Calculated properties

| compound | symmetry | system | theory | remark | result |
|---|---|---|---|---|---|
| PtP2S6 | C2 | Se substitutional on S, Wyckoff position 4c at (0.24, 0.16, 0.24) | hybrid DFT (HSE06) | - | (2-/3-) CTL above the VBM 1.71 eV; (2-/3-) CTL below the CBM 0.20 eV |
| monoclinic ZrO2 | - | In substitutional on Zr | PBE0 | - | (0/1-) CTL above the VBM 0.97 eV |
| CH10AlFN2O6P2 | Cmcm | C vacancy | DD-RSH-CAM | - | (2+/0) CTL above the VBM 3.47 eV; (2+/0) CTL below the CBM 6.64 eV; (0/2-) CTL above the VBM 8.09 eV; (0/2-) CTL below the CBM 2.02 eV |
| scheelite-type BaMoO4 | - | C substitutional on O | hybrid DFT (HSE06) | further charges may be stable | (4+/2+) CTL above the VBM 2.74 eV; (4+/2+) CTL below the CBM 2.84 eV; (2+/1+) CTL above the VBM 3.10 eV; (2+/1+) CTL below the CBM 2.48 eV; (1+/0) CTL above the VBM 3.58 eV; (1+/0) CTL below the CBM 2.00 eV |
| Ca2SnO4 | Imma | Ca vacancy, Wyck. 4e, frac. coords [0, 0.25, 0.61] | r2SCAN with HSE06 band edges | - | (2+/1+) CTL above the VBM 0.95 eV; (2+/1+) CTL below the CBM 2.78 eV; (1-/2-) CTL above the VBM 2.10 eV; (1-/2-) CTL below the CBM 1.63 eV |
| Ba3W2O9 | R-3m | O vacancy, 18h position, fractional coordinates 0.16, 0.84, 0.56 | hybrid DFT (HSE06) | further charges may be stable; By its imaginary polar vibration the perfect crystal would distort at 0 K, and these numbers are for the undistorted form | (2+/1+) CTL above the VBM 3.68 eV; (2+/1+) CTL below the CBM 0.45 eV; (1+/0) CTL above the VBM 3.84 eV; (1+/0) CTL below the CBM 0.28 eV |
| Sr6Sc2Al4O15 | C2 | Al antisite on the Sc site | r2SCAN with HSE06 band edges | further charges may be stable | (1+/0) CTL above the VBM 1.04 eV; (1+/0) CTL below the CBM 4.73 eV; (0/2-) CTL above the VBM 5.30 eV; (0/2-) CTL below the CBM 0.48 eV |
| Cu2HgSiTe2S2 | C2 | Mg substitutional on Cu | hybrid DFT (HSE06) | - | (1+/0) CTL above the VBM 1.01 eV; (1+/0) CTL below the CBM 0.00 eV |
| NdBi2O4I | P4/mmm | H interstitial | r2SCAN with HSE06 band edges | 4f levels left out | (1+/0) CTL above the VBM 2.04 eV; (1+/0) CTL below the CBM 0.00 eV |
| Sr3AlP3 | Cmce | P on Al's site | hybrid DFT (HSE06) | - | (2+/0) CTL above the VBM 0.98 eV; (2+/0) CTL below the CBM 0.81 eV; (0/1-) CTL above the VBM 1.74 eV; (0/1-) CTL below the CBM 0.06 eV |
| 2H-WSe2 | P63/mmc | Na substitutional on W | r2SCAN+rVV10 with HSE06 band edges | - | (0/1-) CTL above the VBM 0.47 eV; (0/1-) CTL below the CBM 1.03 eV; (1-/2-) CTL above the VBM 0.91 eV; (1-/2-) CTL below the CBM 0.59 eV |
| MgCd4Se5 | I-4 | F substitutional on Se, on the 8g position, fractional coordinates 0.1, 0.8, 0.76 | hybrid DFT (HSE06) | - | (1+/0) CTL above the VBM 1.92 eV; (1+/0) CTL below the CBM 0.02 eV |
| BiInS3 | Pnma | V on In's site | hybrid DFT (HSE06) | - | (2+/1+) CTL above the VBM 0.28 eV; (2+/1+) CTL below the CBM 1.90 eV; (1+/0) CTL above the VBM 0.47 eV; (1+/0) CTL below the CBM 1.70 eV; (0/1-) CTL above the VBM 1.66 eV; (0/1-) CTL below the CBM 0.52 eV |
| Tb3CuSiSe7 | P63 | Cu antisite on the Si site | r2SCAN with HSE06 band edges | 4f levels left out | (2-/3-) CTL above the VBM 1.34 eV; (2-/3-) CTL below the CBM 1.01 eV |
| SrY2O4 | Fd-3m | Y vacancy | hybrid DFT (HSE06) | - | (1+/0) CTL above the VBM 1.02 eV; (1+/0) CTL below the CBM 4.26 eV; (2-/3-) CTL above the VBM 1.45 eV; (2-/3-) CTL below the CBM 3.83 eV |
| δ′-SrSiO3 | P21/c | interstitial Si | r2SCAN with HSE06 band edges | - | (4+/2+) CTL above the VBM 2.87 eV; (4+/2+) CTL below the CBM 3.64 eV; (2+/1+) CTL above the VBM 4.31 eV; (2+/1+) CTL below the CBM 2.20 eV; (1+/0) CTL above the VBM 4.44 eV; (1+/0) CTL below the CBM 2.07 eV |
| Cs3Tb2DyS6 | C2/m | Zr on Dy's site | DD-RSH-CAM | further charges may be stable; 4f levels left out | (1+/0) CTL above the VBM 3.12 eV; (1+/0) CTL below the CBM 0.56 eV |
| zinc-blende InAs | F-43m | Te on As's site | DD-RSH-CAM | - | (1+/0) CTL above the VBM 0.47 eV; (1+/0) CTL below the CBM 0.00 eV |
| SnGeS3 | P21/c | Sb substitutional on Sn | r2SCAN+rVV10 with HSE06 band edges | further charges may be stable | (1+/3-) CTL above the VBM 1.34 eV; (1+/3-) CTL below the CBM 0.83 eV |
| Ga2S3 | Imm2 | N substitutional on S, 4d position, fractional coordinates 0, 0.33, 0.24 | r2SCAN with HSE06 band edges | further charges may be stable | (0/1-) CTL above the VBM 0.65 eV; (0/1-) CTL below the CBM 1.94 eV |
| alpha-Al2O3 | R-3c | pair made of the Al vacancy and a Zn substitutional on Al | hybrid DFT (HSE06) | Zn_Al–v_Al can rearrange into a lower defect | (1-/2-) CTL above the VBM 1.82 eV; (1-/2-) CTL below the CBM 6.28 eV; (2-/3-) CTL above the VBM 1.97 eV; (2-/3-) CTL below the CBM 6.13 eV |
| Zr2ON2 | P1 | F substitutional on O, 1a position with (x, y, z) = (0.02, 0.75, 0.03) | r2SCAN with HSE06 band edges | - | (1+/0) CTL above the VBM 2.64 eV; (1+/0) CTL below the CBM 0.01 eV |
| Ba4B2ON4 | Cmce | H interstitial | r2SCAN with HSE06 band edges | - | (1+/1-) CTL above the VBM 2.36 eV; (1+/1-) CTL below the CBM 1.64 eV |
| cubic Sc2O3 | Ia-3 | B substitutional on O | DD-RSH-CAM | - | (3+/2+) CTL above the VBM 4.75 eV; (3+/2+) CTL below the CBM 2.54 eV; (0/1-) CTL above the VBM 5.27 eV; (0/1-) CTL below the CBM 2.02 eV; (1-/3-) CTL above the VBM 6.31 eV; (1-/3-) CTL below the CBM 0.98 eV |